Computed values

HSE06 hybrid DFT gives K3ScH2F4 (C2/m) an average F nearest-neighbor distance of 2.010 Å and an average H nearest-neighbor distance of 2.033 Å.